DFT results

Ir2Os [P-3m1] was studied in r2SCAN+rVV10, where its unit-cell volume equals 42.09 Å³ and its number of formula units Z equals 1.

Ti7Hf3GdPO24 [P1] was studied in r2SCAN, where its volume of the conventional unit cell equals 408.6 Å³ and its number of atoms in the cell equals 36.

Within PET-OMat-S (machine-learned potential), MoHfCN [R3m] is found to have a unit cell volume (hexagonal axes, Z = 6) of 272.9 Å³.

AlCuCl4 [P-42c] was studied in r2SCAN, where its volume of the conventional unit cell (12 atoms) equals 295.4 Å³.